B2 Bi2 O3 Te3 [R32, no. 155]
functional: r²SCAN+rVV10
unit-cell volume (hexagonal axes): 698.4 Å³
number of formula units Z: 3

C2H7CeO8S [P-1, no. 2]
functional: r²SCAN+rVV10
unit-cell volume: 362.5 Å³
number of atoms in the cell: 38

Mg1 Rh5 Sc6 [Immm, no. 71]
functional: DFT (r2SCAN)
unit-cell volume: 414.0 Å³
number of atoms in the cell: 24

titanium aluminium carbide 312 MAX phase
functional: revPBE+D3
unit-cell volume: 145.3 Å³
number of formula units Z: 2

C1 N3 Zr4 [I4/mmm, no. 139]
functional: OFR2
unit-cell volume: 194.9 Å³
number of atoms in the cell: 16

ScSI [Pmmn]
functional: AM05
remark: it relaxed far from the starting structure
unit-cell volume (6 atoms): 268.6 Å³

As1 Cs1 Mo1 O6 [Fddd, no. 70]
functional: DFT (r2SCAN)
unit-cell volume: 2406 Å³
number of atoms in the cell: 144

Ge1 K2 Mg1 Te4 [I-42m, no. 121]
functional: DFT (PBEsol)
unit-cell volume (Z = 2): 510.1 Å³
volume per atom: 31.88 Å³

dilead silicate [P-421m, no. 113]
functional: DFT (PBE)
unit-cell volume (14 atoms): 240.8 Å³
volume per atom: 17.20 Å³

calcium pyroniobate [C2/m, no. 12]
functional: PET-OMAD-S (machine-learned potential)
unit-cell volume (22 atoms): 348.6 Å³

magnesium metasilicate [Ibam, no. 72]
functional: DFT (PBEsol)
unit-cell volume (Z = 8): 563.5 Å³

K2 S6 Sc2 U1 [C2/m, no. 12]
functional: r²SCAN+rVV10
unit-cell volume: 567.8 Å³
number of atoms in the cell: 22

Ag2 As1 Bi5 Si4 [P1, no. 1]
functional: DFT (r2SCAN)
unit-cell volume: 356.5 Å³
number of atoms in the cell: 12

TaPt8Al2 [C2/m]
functional: DFT (r2SCAN)
unit-cell volume: 333.1 Å³
number of formula units Z: 2

Ti2PtAu [P4/mmm]
functional: optB86b-vdW
unit-cell volume (Z = 1): 63.09 Å³

As2 Ba1 Ca1 [P-62m, no. 189]
functional: DFT (PBEsol)
unit-cell volume: 364.2 Å³
number of formula units Z: 3

Ca4HfSn3O12 [P-1]
functional: DFT (LDA)
unit-cell volume: 241.6 Å³
number of atoms in the cell: 20

FePt2Mn [C2/m]
functional: MACE-MPA-0 (machine-learned potential)
unit-cell volume: 115.3 Å³
number of formula units Z: 2

Ba4PbBr10 [I4/m]
functional: PET-OMat-S (machine-learned potential)
unit-cell volume (30 atoms): 1152 Å³

Ag1 Mo7 [P4/mmm, no. 123]
functional: MACE-MPA-0 (machine-learned potential)
unit-cell volume: 128.3 Å³
number of formula units Z: 1
volume per atom: 16.03 Å³

PdCoSi4 [P4/mmm]
functional: PET-OMAD-S (machine-learned potential)
unit-cell volume (Z = 1): 83.80 Å³
volume per atom: 13.97 Å³

S3 Se1 Sn2 [R-3m, no. 166]
functional: WC
unit-cell volume (hexagonal axes, 36 atoms): 873.6 Å³
volume per atom: 24.27 Å³

L12-ordered CoPt3
functional: DFT (r2SCAN)
unit-cell volume (Z = 1): 58.00 Å³
volume per atom: 14.50 Å³

Sc2PtAuSiSb [R3m]
functional: DFT (r2SCAN)
unit-cell volume (hexagonal axes, Z = 3): 368.8 Å³
volume per atom: 20.49 Å³